Calculations on ordered Hf<sub>0.5</sub>Zr<sub>0.5</sub>SiO<sub>4</sub> [#21] with CHGNet 0.3.0 (machine-learned potential) yield a unit cell volume (24 atoms) of 278.5 Å³.